* SnGa2Ta5 [I4/mcm]: r²SCAN states at Fermi level with spin-orbit coupling 0.46 per eV per atom